Computed values

r²SCAN gives Y3RhPt2In3 in P-62m a field gradient Vzz (Y) of 2.18 ×10²¹ V/m², a field gradient's asymmetry (Y) of 0.13, a field gradient Vzz (Rh) of 5.44 ×10²¹ V/m², a field gradient's asymmetry (Rh) of 0.00, a field gradient Vzz (In) of -1.35 ×10²¹ V/m² and a field gradient's asymmetry (In) of 0.34.

r²SCAN gives BiMgF$_{6}$ in R$\bar{3}$, No. 148 a field gradient Vzz (Bi) of -2.84 ×10²¹ V/m², a field gradient's asymmetry (Bi) of 0.00, a quadrupole coupling size (Bi) of 29.0 MHz, a highest NQR line (Bi) of 4.83 MHz, a field gradient Vzz (Mg) of -0.194 ×10²¹ V/m² and a field gradient's asymmetry (Mg) of 0.00.

r²SCAN gives SrLaRu$_{2}$O$_{6}$ in Pmn2$_{1}$, No. 31 a field gradient Vzz (Sr) of -4.32 ×10²¹ V/m², a field gradient's asymmetry (Sr) of 0.90, a quadrupole coupling size (Sr) of 31.8 MHz, a highest NQR line (Sr) of 4.94 MHz, a field gradient Vzz (La) of -9.77 ×10²¹ V/m² and a field gradient's asymmetry (La) of 0.76.

r²SCAN gives LaPt$_{2}$CuAl in I$\bar{4}$m2, No. 119 a field gradient Vzz (La) of 8.55 ×10²¹ V/m², a field gradient's asymmetry (La) of 0.00, a quadrupole coupling size (La) of 42.6 MHz, a highest NQR line (La) of 9.13 MHz, a field gradient Vzz (Cu) of 0.42 ×10²¹ V/m² and a field gradient's asymmetry (Cu) of 0.00.